Computed values

formula & space group & theory & result \\
\hline
C$_{13}$H$_{17}$FO$_{2}$ & No. 5 & r2SCAN+rVV10 & density of states effective mass for electrons 5.4 mₑ; effective density of states for electrons at T = 300 K 3.2e+20 cm⁻³; energy difference between the first and second conduction bands 0.09 eV; DOS effective mass m*$_{DOS}$ (holes) 16 mₑ; 300 K effective density of valence-band states N$_{V}$ 1.6e+21 cm⁻³; VB1–VB2 splitting 0.00 eV \\
BaO$_{6}$TeTi & No. 149 & r2SCAN + SOC & valence-band spin splitting 5 meV; valence-band linear Rashba/Dresselhaus spin-splitting coefficient 0.09 eV Å; conduction-electron spin splitting 0.00 meV \\
AlPd$_{5}$Ti$_{6}$ & No. 71 & r2SCAN & per-atom electron population of the occupied Ti(3d) states 2.9; normalized first moment of the occupied Ti 3d projected density of states about E$_{F}$ -1.71 eV; per-atom electron population of the occupied Pd(4d) states 9.2; normalized first moment of the occupied Pd 4d projected density of states about E$_{F}$ -3.83 eV; per-atom electron population of the occupied Al(3p) states 2.6; normalized first moment of the occupied Al 3p projected density of states about E$_{F}$ -2.90 eV \\
CaYCu2Ga & Imm2 & PBEsol & bulk modulus 73 GPa \\